formula	space group	functional	remark	result
Ba2Ca2Ag4TeS3F4	I4mm	DFT-HSE06	-	cell volume (Z = 2) 650.2 Å³; volume per atom 20.32 Å³
NbS₂	P6₃/mmc	GFN1-xTB (tight binding)	doubtful: it relaxed to a cell whose proportions differ from the given one's by over 8%	cell volume 185.5 Å³; number of formula units Z 4; volume per atom 15.46 Å³
ZnSiO₃	Ibam	SevenNet-0 (machine-learned potential)	-	volume of the unit cell 288.9 Å³; number of atoms in the cell 20
NaTaO₃	R-3	DFT-r2SCAN	-	unit-cell volume (hexagonal axes, 30 atoms) 384.0 Å³
Ra₃MgAu₅	Pmmn	DFT-r2SCAN	-	volume of the conventional unit cell (18 atoms) 549.7 Å³
CaPd₂PAs	I4mm	DFT-PBEsol	-	unit cell volume (10 atoms) 173.7 Å³; volume per atom 17.37 Å³
TiNi₆As	P4/mmm	DFT-PBEsol	-	unit cell volume 89.28 Å³; number of formula units Z 1; volume per atom 11.16 Å³
Lu₂InBiO₆	R3	r2SCAN+rVV10	-	conventional cell volume (hexagonal axes, Z = 3) 418.5 Å³
MnFe₂Ru	I4/mmm	DFT-PBEsol	-	volume of the unit cell 87.26 Å³; number of atoms in the cell 8
gahnite (ZnAl₂O₄)	-	AM05	-	volume of the unit cell (Z = 8) 535.3 Å³; volume per atom 9.559 Å³
WMoSi₄	C2/m	DFT-PBEsol	-	unit-cell volume (12 atoms) 159.6 Å³; volume per atom 13.30 Å³
Hg₃Sn₃Se₄Te₂	C2/m	PET-OMAD-S (machine-learned potential)	-	unit cell volume (Z = 2) 620.9 Å³; volume per atom 25.87 Å³
Sb₂TeSe₂	P3m1	rev-vdW-DF2	-	unit-cell volume (Z = 1) 148.2 Å³
LuV₁₈Te₂₃Se₁₀S₃	Pm	DFT-r2SCAN	-	conventional cell volume 1364 Å³; number of formula units Z 1; volume per atom 24.80 Å³
SnGe5Pb2	Cmm2	DFT-PBEsol	-	volume of the conventional unit cell 456.4 Å³; number of formula units Z 2
1T-PtS₂	P-3m1	r2SCAN+D3(BJ)-ATM	-	unit cell volume 56.90 Å³; number of formula units Z 1